First-principles data

* lithium pertechnetate (LiTcO₄) (#14): HSE06 calculated direct gap Eg^dir 4.68 eV
* GdRhSi (001) (#62), outermost layer half a layer of Si, subsurface half a layer of Rh, half a layer of Rh, half a layer of Si and Gd: r2SCAN outward displacement of the outermost Si atoms relative to the slab centre -0.32 angstrom
* Ga₂GeTe₄ (#119), in the unit cell of Sc₂GeTe₄: r2SCAN calculated bandgap energy 0.00 eV
* Re₂C (#194): RPBE polycrystalline shear modulus G 259 GPa, E_iso 636 GPa, ν (polycrystalline) 0.227, C11 705 GPa, C12 214 GPa, C13 193 GPa
* Fr₂MnSe₂ (#72): r2SCAN+rVV10 ΔE_hull 0.0 meV atom⁻¹, mass per unit volume 5.90 g/cm^3, formation energy with SOC -1.261 eV atom⁻¹
* Ti₃Cu₂Ag (#129): r2SCAN B0 125 GPa
* Y2CoCuC (P4/mmm): r2SCAN principal EFG component Vzz at the Y site -16.6 ×10²¹ V/m², Y-site field-gradient asymmetry parameter 0.20, principal EFG component Vzz at the Co site -8.14 ×10²¹ V/m², Co-site field-gradient asymmetry parameter 0.00, magnitude of CQ(Co) 82.7 MHz, highest NQR transition frequency for Co 17.7 MHz
* Ruddlesden–Popper gadolinium titanium oxysulfide: r2SCAN principal EFG component Vzz at the Gd site 5.57 ×10²¹ V/m², Gd-site field-gradient asymmetry parameter 0.00, magnitude of CQ(Gd) 171 MHz, highest NQR transition frequency for Gd 85.6 MHz, principal EFG component Vzz at the Ti site 2.76 ×10²¹ V/m², Ti-site field-gradient asymmetry parameter 0.00
* KNaWBr₆ (#163): r2SCAN+U+rVV10 formation energy per atom -1.14 eV atom⁻¹
* ordered Ca₃Sb₁.₅P₀.₅ (#14): r2SCAN+SOC Eg (r2SCAN+SOC) 1.25 eV
* MgNi₂O₄ (#88): r2SCAN+U thermal expansion coefficient along the a axis at 300 K 4.7 ppm/K, thermal expansion coefficient along the b axis at 300 K 4.7 ppm/K, lattice thermal expansion coefficient (1/c)(dc/dT) at 300 K 9.3 ppm/K
* K3Ni2O4 (P21/m): r2SCAN+U band gap pressure coefficient -27.8 meV/GPa, calculated dE_g/d ln V 1.32 eV, calculated direct-gap volume deformation potential aV 1.26 eV, d ln μ/d ln V of the magnetic moment μ 0.77, bulk modulus −V(∂P/∂V) 47.6 GPa
* ordered Ba₀.₅Sr₀.₅CuSF (#99), [110]–[001] shear strain: +2.4%: BEEF-vdW strain-induced change in total energy 1.049 meV atom⁻¹, stress in shear 0.751 GPa
* ordered Ga₀.₇₅Al₀.₂₅P (#215), aluminum-on-gallium antisite defect, growth conditions giving the lowest defect formation energy: r2SCAN with HSE06 band edges midgap formation energy 0.00 eV
* Sr₃Ni₄Ge₄ (#217): r2SCAN closest Ni–Ge contact distance 2.38 angstrom, closest Sr–Ge contact distance 3.07 angstrom
* Y₄ZrN₃Cl₄ (#166): r2SCAN+D4 photon-energy span of the hyperbolic band 1.23 eV, C* 16, perceptual lightness L* 63, colour coordinate a* -6, b* 14, plasma energy (minimum over polarisation directions) 0.05 eV